Computed values

Q: What does BEEF-vdW give for monoclinic Ba2CdB2O6 [C2/m]?
A: The heat of formation is -2.54 eV/atom.

Task: estimate the DFT (r2SCAN) result for tetragonal ScAlSi2 [I-4m2].
Answer: product of resistivity and electron mean free path along the least favourable axis 19.9 ×10⁻¹⁶ Ω m²